Mn2K4O7 (space group C2/m, No. 12); HSE06; magnitude of the largest Mn magnetic moment within atomic spheres 1.50 Bohr magnetons
calcium hafnate (CaHfO3) (space group Imma, No. 74); r²SCAN; high-frequency dielectric constant ε∞ 4.07; phonon contribution to the static permittivity 46.3; index of refraction (n) 2.02; linear birefringence 0.011; optical reflectivity at photon energies below Eg 0.114; electronic dipole polarizability 7.77 Å³ per formula unit
FeO2 (space group P42/mnm), double counting: fixed, bands: pbesol, kelvin: 600; PBEsol+DMFT at 600 K with a fixed double counting; spectral weight on magnetic ions normalised to the total at the poorer edge of the DMFT energy gap, assigned 0 if there is no gap or a broad band sets it 0.00 %; average long-lived magnetic moment of the Fe atoms from DMFT 1.71 Bohr magnetons
sodium silicide (NaSi) (space group C2/c, No. 15), N incorporated on the Si sublattice, Wyckoff site 8f, x = 0.06, y = 0.2, z = 0.69, optimal growth conditions for forming this defect; r2SCAN with HSE06 band edges; charge-state +1 formation energy (EF at the VB maximum) 1.75 eV; charge-state 0 formation energy (EF at the VB maximum) 3.11 eV; charge-state -1 formation energy (EF at the VB maximum) 4.16 eV
CuAg2AsS4 (space group I-4, No. 82), conduction electrons; HSE06+SOC; peak thermoelectric power factor per relaxation time at 300 K for a thermopower magnitude of 100 μV/K or more 1.6 ×10¹⁰ W/(m K² s); peak thermoelectric power factor per relaxation time at 600 K for a thermopower magnitude of 100 μV/K or more 16 ×10¹⁰ W/(m K² s)
Cs2TeOF4 (space group Cmcm, No. 63); r²SCAN; bulk modulus 21 GPa
cubic MgAl2O4(100)/cubic ZnAl2O4(100) interface, coincidence cell 2; r2SCAN+rVV10; shortest interfacial contact distance 1.91 Å
NiKRbBr4 (space group P21/m, No. 11); r2SCAN+U+rVV10 shifted to the HSE06 gap; n (λ = 589 nm, E nearly ⊥ bc) 1.76; refractive index at 589 nm for light polarized along b 1.77; refractive index (589 nm, 9° from c) 1.81
In2Sr6O (space group Fm-3m, No. 225), -0.5% [111] uniaxial strain; MS-B86bl; density of states within about 0.2 eV of the Fermi energy 1.150 states/eV per atom
In4IrMg (space group Pmma, No. 51); r²SCAN; electric field gradient Vzz at Mg -2.22 ×10²¹ V/m²; EFG asymmetry (Mg) 0.33; absolute value of the nuclear quadrupole coupling constant of magnesium 10.7 MHz; position of the highest-frequency peak in the magnesium NQR spectrum 3.14 MHz
Mn2FeSn (space group Imm2); r²SCAN; electron occupation of the 3d subshell per manganese atom 5.7; centroid of the occupied Mn 3d PDOS (EF = 0) -2.95 eV; electron occupation of the 3d subshell per iron atom 6.8; centroid of the occupied Fe 3d PDOS (EF = 0) -2.52 eV; electron occupation of the 5s subshell per tin atom 1.5; centroid of the occupied Sn 5s PDOS (EF = 0) -8.62 eV
CaFeVP4O14 (space group P1, No. 1); r2SCAN+U; mean net atomic charge of Ca from Bader analysis 1.66 e; mean net atomic charge of Fe from Bader analysis 2.07 e; mean net atomic charge of V from Bader analysis 2.08 e; mean net atomic charge of P from Bader analysis 3.88 e; mean net atomic charge of O from Bader analysis -1.52 e